We ran r2SCAN+rVV10 on AlNbIrTe5 (P-1) and found that its conventional cell volume (32 atoms) is 866.2 Å³ and its volume per atom is 27.07 Å³.
When orthorhombic SnSc₂MgN₄ (Pmm2) is calculated with DFT-HSE06, the conventional cell volume is 105.6 Å³, the number of formula units Z is 1 and the volume per atom is 13.21 Å³.
We ran r2SCAN+rVV10 on MgZn5 (P-6m2) and found that its conventional cell volume (6 atoms) is 91.03 Å³.
We ran DFT-r2SCAN on orthorhombic ScCuCaS₃ (Cmcm) and found that its conventional cell volume is 454.8 Å³ and its number of formula units Z is 4.
We ran DFT-PBEsol on monoclinic Al₂RbKS₄ (Pm) and found that its conventional cell volume is 239.9 Å³ and its number of formula units Z is 1.
We ran DFT-PBEsol on α-cesium lead iodide (Pm3̄m) and found that its conventional cell volume (Z = 1) is 243.6 Å³.
When monoclinic Sc₃TmO₆ (P2₁/m) is calculated with DFT-r2SCAN, the conventional cell volume is 231.8 Å³, the number of atoms in the cell is 20 and the volume per atom is 11.59 Å³.
When tetragonal PbCdAg₂Te₄ (I4̄2m) is calculated with SevenNet-l3i5 (machine-learned potential), the conventional cell volume is 582.2 Å³, the number of atoms in the cell is 16 and the volume per atom is 36.39 Å³.
We ran r2SCAN+rVV10 on monoclinic TaIrTe₄ (P2₁/m) and found that its conventional cell volume (12 atoms) is 326.5 Å³ and its volume per atom is 27.21 Å³.
We ran DFT-PBEsol on hexagonal ordered Ge₁.₅Si₁.₅N₄ (P6̄) and found that its conventional cell volume is 159.1 Å³ and its number of atoms in the cell is 14.
When AlB2-type NbB2 (P6/mmm) is calculated with TM, the conventional cell volume (3 atoms) is 27.38 Å³ and the volume per atom is 9.125 Å³.
We ran DFT-r2SCAN on monoclinic SnAgBa₄ (C2/c) and found that its conventional cell volume is 1124 Å³ and its number of formula units Z is 4.
We ran PBE+D3(BJ) on monoclinic W₂NbS₃Se₃ (Cm) and found that its conventional cell volume is 339.4 Å³ and its number of atoms in the cell is 18.
We ran r2SCAN+rVV10 on rhombohedral SnAuSe₂ (R3̄m) and found that its conventional cell volume (hexagonal axes, 12 atoms) is 347.8 Å³.
We ran PET-MAD-S 1.6 (machine-learned potential) on In3Ga2P5 (I-4m2) and found that its conventional cell volume is 468.5 Å³ and its number of atoms in the cell is 20.
We ran PET-OMAD-S (machine-learned potential) on tetragonal SnGeSi₄ (I4̄m2) and found that its conventional cell volume (12 atoms) is 270.3 Å³ and its volume per atom is 22.52 Å³.
When orthorhombic Sn₄SrSe₄S (Immm) is calculated with PET-OMat-S (machine-learned potential), the conventional cell volume (20 atoms) is 560.8 Å³.
We ran DFT-HSE06 on orthorhombic InCd₂AsS₂ (Cmc2₁) and found that its conventional cell volume is 637.4 Å³ and its number of formula units Z is 4.
We ran DFT-r2SCAN on rhombohedral AgNbO₃ (silver niobate) (R3c) and found that its conventional cell volume (hexagonal axes) is 368.1 Å³, its number of atoms in the cell is 30 and its volume per atom is 12.27 Å³.
When rhombohedral AlGe₂As₃ (R3m) is calculated with DFT-r2SCAN, the conventional cell volume (hexagonal axes, 18 atoms) is 410.6 Å³.
When tetragonal MnY₂Mg₃ (P4/mmm) is calculated with MACE-MPA-0 (machine-learned potential), the conventional cell volume (6 atoms) is 143.6 Å³.
We ran PET-MAD-S 1.6+D3(BJ) (machine-learned potential) on orthorhombic Al₄BSb₅ (Imm2) and found that its conventional cell volume (Z = 2) is 531.0 Å³ and its volume per atom is 26.55 Å³.
We ran DFT-PBEsol on monoclinic Pd₅Ni (C2/m) and found that its conventional cell volume is 168.5 Å³ and its number of atoms in the cell is 12.
We ran DFT-r2SCAN on orthorhombic Li₂K₂TeSe (Pmc2₁) and found that its conventional cell volume is 319.1 Å³ and its number of formula units Z is 2.
When wurtzite SiGe (P63mc) is calculated with DFT (LDA), the conventional cell volume is 82.86 Å³ and the number of atoms in the cell is 4.
We ran optB88-vdW on monoclinic ZnMg₃O₄ (C2/m) and found that its conventional cell volume is 155.6 Å³ and its number of formula units Z is 2.
When orthorhombic GaInSc₂N₄ (Amm2) is calculated with PET-MAD-S 1.6 (machine-learned potential), the conventional cell volume (16 atoms) is 224.0 Å³.
We ran r2SCAN+rVV10 on CsCdBrCl2 (P4/mmm) and found that its conventional cell volume (Z = 1) is 149.9 Å³.
When rhombohedral MgCsN₃O₆ (R3) is calculated with DFT-r2SCAN, the conventional cell volume (hexagonal axes) is 448.0 Å³, the number of atoms in the cell is 33 and the volume per atom is 13.58 Å³.
When cubic CoFeTaSi (F4̄3m) is calculated with DFT-HSE06, the conventional cell volume is 198.3 Å³ and the number of atoms in the cell is 16.
When tetragonal InRh₂Nd₂ (P4/mbm) is calculated with DFT-r2SCAN, the conventional cell volume (10 atoms) is 225.8 Å³.
We ran DFT-r2SCAN on monoclinic NbTaLu₂O₈ (C2) and found that its conventional cell volume is 285.8 Å³ and its number of formula units Z is 2.